Calculated properties

r2SCAN meta-GGA run on barium ruthenium oxide (Ba2Ru3O8) [#12] finished: cell volume V (Z = 2) = 389.0 Å³, volume per atom = 14.96 Å³
GGA-PBEsol run on Al2 B3 P4 Sb1 [#160] finished: unit cell volume (hexagonal axes) = 487.2 Å³, number of atoms in the cell = 30
GGA-PBE run on In6P5As [Cm] finished: unit cell volume = 654.1 Å³, number of formula units Z = 2
r²SCAN+rVV10 run on thorium palladium sulfide (Th2Pd2S) [#139] finished: conventional cell volume = 439.0 Å³, number of formula units Z = 4
OFR2 run on Al1 As1 In3 Sb3 [#8] finished: unit-cell volume = 499.3 Å³, number of formula units Z = 2
PET-OMat-S (machine-learned potential) run on Hf-Ti compound HfTi2 [#12] finished: unit cell volume = 229.4 Å³, number of atoms in the cell = 12
HSE06 hybrid DFT run on lutetium aluminum oxide (LuAlO3) [#74] finished: unit-cell volume (Z = 4) = 199.2 Å³
RPBE run on Zn4S3Se [P3m1] finished: volume of the unit cell (8 atoms) = 174.3 Å³
PET-OMat-S (machine-learned potential) run on manganese nickel gold antimonide (Mn2NiAuSb2) [#160] finished: conventional cell volume (hexagonal axes) = 355.6 Å³, number of atoms in the cell = 18
r²SCAN+rVV10 run on Ca3 P4 Si2 [#14] finished: volume of the conventional unit cell = 779.0 Å³, number of formula units Z = 4, volume per atom = 21.64 Å³
r2SCAN meta-GGA run on benitoite-type BaTiGe3O9 finished: volume of the unit cell (Z = 2) = 412.7 Å³, volume per atom = 14.74 Å³
GGA-PBEsol run on S1 Te1 Zn2 [#156] finished: unit-cell volume (4 atoms) = 93.54 Å³, volume per atom = 23.38 Å³
DFT-LDA run on scheelite-type YVO4 [I41/a] finished: unit cell volume (24 atoms) = 268.2 Å³, volume per atom = 11.17 Å³
r2SCAN meta-GGA run on gallium aluminum oxide (GaAl3O6) [#148] finished: unit-cell volume (hexagonal axes) = 526.8 Å³, number of atoms in the cell = 60
r²SCAN+rVV10 run on Hg8 Mg7 S8 Se8 Tc1 [#160] finished: unit cell volume (hexagonal axes) = 2471 Å³, number of formula units Z = 3
r2SCAN meta-GGA run on Zn-Au compound ZnAu3 [#221] (remark: doubtful) finished: unit cell volume = 66.67 Å³, number of formula units Z = 1